Simulation summary

- Ag$_{2}$SrSe$_{2}$ [P$\bar{3}$m1], electrons: r2SCAN with spin–orbit coupling peak relaxation-time-normalized power factor at 300 K 1.5 ×10¹⁰ W/(m K² s), peak relaxation-time-normalized power factor at 600 K 4.0 ×10¹⁰ W/(m K² s), peak relaxation-time-normalized power factor at 900 K 7.2 ×10¹⁰ W/(m K² s)